{"formula": "InVO4", "sg": "No. 88", "xc": "SCAN", "unit cell volume [Å³]": 262.4, "number of formula units Z": 4, "volume per atom [Å³]": 10.93}
{"formula": "β-AgI", "sg": "No. 186", "xc": "PET-OMAD-S (machine-learned potential)", "volume of the unit cell [Å³]": 135.1, "number of atoms in the cell": 4}
{"formula": "Rb2MgSnTe4", "sg": "I-42m", "xc": "r²SCAN", "volume of the conventional unit cell (Z = 2) [Å³]": 594.0, "volume per atom [Å³]": 37.13}
{"formula": "Co2MnN3", "sg": "No. 119", "xc": "r²SCAN", "cell volume V (12 atoms) [Å³]": 120.2, "volume per atom [Å³]": 10.02}
{"formula": "NaBaAlH6", "sg": "F-43m", "xc": "r²SCAN", "unit cell volume (36 atoms) [Å³]": 454.7}
{"formula": "Np2Ti2O5S2", "sg": "No. 139", "xc": "r²SCAN", "unit cell volume (22 atoms) [Å³]": 342.1}
{"formula": "Ga4Pb", "sg": "No. 87", "xc": "HSE06", "unit cell volume (10 atoms) [Å³]": 210.2}
{"formula": "Cu3Ir4Pb2", "sg": "P-3m1", "xc": "GGA-PBEsol", "unit-cell volume [Å³]": 137.2, "number of atoms in the cell": 9}